DFT results

At the derived from HSE06 and from the Bethe-Salpeter equation (on r²SCAN's bands) level, LuAsO4 (#141) shows a spectral position EX of the lowest singlet exciton based on the HSE06 minimum direct gap and the exciton binding energy of 5.31 eV.